First-principles data

[hybrid DFT (HSE06)] tetragonal CsTiF4 (cesium titanium fluoride) (space group P4/nmm), (001)-oriented surface, top layer half a layer of Cs, then Cs, from the bulk band edges: surface electron affinity = -0.1 eV
[hybrid DFT (HSE06)] tetragonal AlAgSiSe4 (space group I-4), (001)-oriented surface, top layer half a layer of Al, then 2 Se, from the bulk band edges: surface electron affinity = 3.4 eV
[hybrid DFT (HSE06)] rhombohedral Ca4GeSi (space group R-3m), (01-15)-oriented surface, top layer Ca, then Si, from the bulk band edges: surface electron affinity = 2.7 eV
[BEEF-vdW] α-PbO2-type tin dioxide (space group Pbcn), (110)-oriented surface, 3.7 Å film: surface electron affinity = 6.1 eV [experimental value: SnO2 (P42/mnm): surface electron affinity 4.9 eV]
[DFT (r2SCAN)] tetragonal LiYbO2 (lithium ytterbium oxide) (space group I4_1/amd), (103)-oriented surface, top layer Li, then O and O, from the bulk band edges: surface electron affinity = 4.1 eV
[HISS] orthorhombic LaCoO3 (lanthanum cobaltite) (space group Pnma), (001)-oriented surface, 5.4 Å film (remark: doubtful: this k-mesh is coarse for a metal): surface electron affinity = 3.6 eV
[DFT (r2SCAN)] orthorhombic InGaN2 (indium gallium nitride) (space group Pmc2_1), (010)-oriented surface, top layer N, then Ga, from the bulk band edges: surface electron affinity = 5.2 eV
[DFT (r2SCAN)] Ag2CdSiTeS3 (space group Cm), (110) surface, ending in half a plane of Te over Cd, from the bulk band edges: surface electron affinity = 4.3 eV
[r²SCAN+rVV10] monoclinic MoSbOF9 (space group P2_1/c), (001)-oriented surface, top layer half a layer of F, then half a layer of F and O, from the bulk band edges: surface electron affinity = 6.4 eV
[DFT (r2SCAN)] cubic Zn4P6ON12 (space group I-43m), (110)-oriented surface, top layer half a layer of P, then 2 N, Zn and P2N3, from the bulk band edges: surface electron affinity = 3.7 eV
[hybrid DFT (HSE06)] rhombohedral Mg2SeS (space group R-3m), (10-14)-oriented surface, top layer Mg2SeS, then Mg2SeS, from the bulk band edges: surface electron affinity = 2.6 eV
[DFT (r2SCAN)] monoclinic CsSb2F7 (space group C2/c), (010)-oriented surface, top layer 2 F, then F, from the bulk band edges: surface electron affinity = 2.5 eV
[hybrid DFT (HSE06)] monoclinic Ni2Te3O8 (space group C2/c), (100)-oriented surface, top layer half a layer of O, then half a layer of Te, half a layer of O and O, from the bulk band edges: surface electron affinity = 2.0 eV
[r²SCAN+rVV10] Al2Te5 (space group C2/m), (20-1) surface, ending in Te over Te and Al, from the bulk band edges: surface electron affinity = 3.8 eV
[DFT (r2SCAN)] spodumene (AlLiSi2O6), (110)-oriented surface, top layer O, then AlO, from the bulk band edges: surface electron affinity = 1.9 eV
[hybrid DFT (HSE06)] monoclinic AgSnO5As (space group C2/c), (100)-oriented surface, top layer O, then O and AgSnOAs, from the bulk band edges: surface electron affinity = 5.0 eV
[hybrid DFT (HSE06)] rhombohedral Cd4SeS3 (space group R3m), (10-116)-oriented surface, top layer Cd4SeS3, then Cd4SeS3, from the bulk band edges: surface electron affinity = 4.6 eV
[TM] monoclinic K2Se5 (potassium pentaselenide) (space group C2/m), (110)-oriented surface, 12.3 Å film: surface electron affinity = 2.1 eV
[hybrid DFT (HSE06)] monoclinic NiCr2S4 (nickel chromium sulfide) (space group C2/m), (20-1)-oriented surface, top layer S, then Cr, from the bulk band edges: surface electron affinity = 4.7 eV
[hybrid DFT (HSE06)] trigonal LiMnIrO6 (lithium manganese iridium oxide) (space group P312), (11-20)-oriented surface, 5.0 Å film: surface electron affinity = 6.0 eV
[hybrid DFT (HSE06)] lacunar spinel GeV4S8, (100)-oriented surface, top layer 2 S, then 2 S and 2 V, from the bulk band edges: surface electron affinity = 4.9 eV
[hybrid DFT (HSE06)] In3GaP4 (space group I-42m), (100) surface, 14.4 Å film: surface electron affinity = 3.9 eV
[hybrid DFT (HSE06)] SnGe3O8 (space group Immm), (010) surface, ending in 2 O over SnGe3O4, from the bulk band edges: surface electron affinity = 6.0 eV
[hybrid DFT (HSE06)] monoclinic Tl4S3 (thallium sulfide) (space group P2_1/c), (100)-oriented surface, top layer S, then 2 Tl, from the bulk band edges: surface electron affinity = 3.2 eV